Computed values

NiAu2Zn3 in No. 123 | GGA-PBEsol | unit cell volume (6 atoms) 84.26 Å³
RbKCu2Se2 in No. 164 | PET-OMat-S+D3(BJ) (machine-learned potential) | conventional cell volume 145.3 Å³ | number of atoms in the cell 6
Ba2SrO(O2)2 in No. 139 | r²SCAN | conventional cell volume 271.5 Å³ | number of formula units Z 2
wurtzite gallium(III) arsenide in No. 186 | r²SCAN+D3(BJ) | unit-cell volume 90.29 Å³ | number of formula units Z 2
Pt3In in P63/mmc | GGA-PBEsol | cell volume (8 atoms) 128.0 Å³ | volume per atom 16.00 Å³
Ti4IrAu in No. 123 | GGA-PBEsol | unit cell volume (6 atoms) 94.68 Å³ | volume per atom 15.78 Å³
SbNbO4 in No. 65 | GGA-PBEsol | volume of the unit cell 158.9 Å³ | number of atoms in the cell 12 | volume per atom 13.24 Å³
Sr2NiAu in P63/mmc | GGA-PBEsol | cell volume (Z = 2) 250.0 Å³
CaLiP in P63/mmc | r²SCAN | cell volume V (6 atoms) 115.4 Å³
BaCuVS4 in No. 125 | GGA-PBE | cell volume 355.9 Å³ | number of atoms in the cell 14 | volume per atom 25.42 Å³
PdPt3Au2Zn2 in No. 107 | GGA-PBEsol | volume of the conventional unit cell 238.2 Å³ | number of formula units Z 2 | volume per atom 14.89 Å³
Rb3ZnSn4 in No. 59 | r²SCAN | volume of the conventional unit cell 621.3 Å³ | number of formula units Z 2
LaPrNi8Ru2 in No. 25 | r²SCAN | unit-cell volume (Z = 1) 177.4 Å³
ZnSiO3 (zinc metasilicate) in No. 161 | SevenNet-0 (machine-learned potential) | conventional cell volume (hexagonal axes, Z = 6) 261.5 Å³
HfSiC2 in No. 6 | r²SCAN | cell volume (20 atoms) 246.0 Å³
Fe3Pt in P2/m | EAM (force field) | conventional cell volume 46.34 Å³ | number of atoms in the cell 4
ZrMoN in No. 129 | r²SCAN+SOC | cell volume V 80.76 Å³ | number of formula units Z 2
hexagonal vanadium disilicide | AM05 | unit cell volume (9 atoms) 111.8 Å³
LiZrNiIn in No. 216 | SG4 | conventional cell volume 247.2 Å³ | number of formula units Z 4
Nb2CoAl3 in No. 63 | r²SCAN | conventional cell volume 356.2 Å³ | number of atoms in the cell 24
Ga2RuO6 in No. 12 | r²SCAN | conventional cell volume (Z = 4) 430.9 Å³ | volume per atom 11.97 Å³
Ba2ScFeO6 in No. 225 | GGA-PBEsol | unit cell volume 501.0 Å³ | number of formula units Z 4 | volume per atom 12.53 Å³
Pb3SnTe4 in No. 12 | PET-MAD-S 1.6 (machine-learned potential) | volume of the conventional unit cell 552.5 Å³ | number of formula units Z 2 | volume per atom 34.53 Å³
Al16Ti7NbO40 in No. 42 | r²SCANh | volume of the conventional unit cell (256 atoms) 2596 Å³